{"formula": "V3GeN", "sg": "Cmcm", "xc": "PBEsol+DMFT at 600 K with a fixed double counting", "smaller of the magnetic-ion shares of the valence and conduction band edge states in DMFT, taken as 0 when no gap exists or a wide band sets it [%]": 0.00}
{"formula": "FeUSi", "sg": "Pnma", "xc": "DFT-r2SCAN", "bare intraband plasma frequency ħω_p [eV]": 2.52, "smallest principal Drude plasma energy ħω_p [eV]": 2.24, "lowest plasmon frequency [eV]": 16.86, "solar absorptance of an opaque sample [%]": 42, "daylight transmission at 10 nm thickness [%]": 20, "hyperbolic bandwidth [eV]": 0.00}
{"formula": "C13H8AgF3N4O3S2", "sg": "P-1", "xc": "r2SCAN+rVV10", "effective mass mn* for electrons 28° away from [10−1] [m_e]": 1.4, "effective mass mn* for electrons 6° away from [1−11] [m_e]": 8.5, "effective mass mn* for electrons 12° away from [111] [m_e]": 16}
{"formula": "WTaRh6", "sg": "P-6m2", "xc": "DFT-r2SCAN", "calculated density [g/cm³]": 14.34, "average nearest-neighbor distance ⟨dNN⟩ [Å]": 2.696, "a-axis length [Å]": 5.481, "lattice constant c [Å]": 4.373, "mean distance d_avg of the 12 nearest atoms from the Ta site [Å]": 2.727}
{"formula": "GdC2", "sg": "I4/mmm", "xc": "DFT-r2SCAN", "shear modulus G [GPa]": 45.4, "E [GPa]": 120, "lateral contraction ratio ν": 0.32, "calculated density [g/cm³]": 6.93, "incompressibility K [GPa]": 109, "universal anisotropy index (5G_V/GR + KV/KR − 6)": 8.5, "expt.": "density = 6.9 g/cm³"}
{"formula": "FeBa2TeO6", "sg": "C2/m", "xc": "r2SCAN+U", "Ba 5p PDOS per atom integrated over occupied states": 5.9, "band center ε_5p − E_VBM of occupied Ba states [eV]": -12.23, "Fe 3d PDOS per atom integrated over occupied states": 6.2, "band center ε_3d − E_VBM of occupied Fe states [eV]": -3.60, "Te 5s PDOS per atom integrated over occupied states": 0.7, "band center ε_5s − E_VBM of occupied Te states [eV]": -10.56}
{"formula": "AgAuY", "sg": "Cmcm", "xc": "r2SCAN+rVV10", "volume per atom [Å³/atom]": 21.1}
{"formula": "CsTlRuCl6", "sg": "P312", "xc": "r2SCAN+rVV10 shifted to the HSE06 gap", "lowest photon energy with direct absorption coefficient α_dir ≥ 10 μm⁻¹ [eV]": 1.45}
{"formula": "Y2La2O4TeSe", "sg": "Amm2", "case": "+2% biaxial strain in the (001) plane", "xc": "MACE-MPA-0+D3(BJ) (machine-learned potential)", "volume per atom [Å³/atom]": 19.9}
{"formula": "Rh2CaSb2", "sg": "C2/m", "xc": "DFT-r2SCAN", "volume per atom [Å³/atom]": 22.0}
{"formula": "Al2InSb3", "sg": "Cc", "case": "Sb self-interstitial (Sb_i)", "xc": "r2SCAN+rVV10 with HSE06 band edges", "remark": "further charges may be stable", "no. of unpaired e⁻ (charge +3)": 0.00, "no. of unpaired e⁻ (charge +2)": 1, "no. of unpaired e⁻ (charge +1)": 0.00, "no. of unpaired e⁻ (charge 0)": 1, "no. of unpaired e⁻ (charge -1)": 0.00}
{"formula": "NaInNpCl6", "sg": "P-31c", "xc": "r2SCAN+U", "main component Vzz of the EFG tensor at Na [×10²¹ V/m²]": 0.134, "EFG asymmetry (Na)": 0.00, "size of the Na NMR quadrupolar coupling CQ [MHz]": 0.336, "frequency of the uppermost Na NQR line [MHz]": 0.168, "main component Vzz of the EFG tensor at In [×10²¹ V/m²]": -0.32, "EFG asymmetry (In)": 0.00}
{"formula": "BaAu2GeS4", "sg": "I222", "xc": "G₀W₀@r2SCAN", "G0W0 quasiparticle lifetime of electrons 15 eV above the conduction band minimum [fs]": 0.63}
{"formula": "Nb2Ta2Zr", "sg": "R-3m", "xc": "DFT-r2SCAN", "total DOS at the Fermi energy calculated with SOC [per eV per atom]": 1.49, "cohesive energy with SOC [eV/atom]": 6.56}
{"formula": "NaBrF6", "sg": "R-3m", "xc": "DFT (LDA)", "volume per atom [Å³/atom]": 12.3}
{"formula": "TiNbCu4Al2", "sg": "P4/mmm", "case": "1 + 1 superlattice", "xc": "DFT-r2SCAN", "volume per atom [Å³/atom]": 13.7}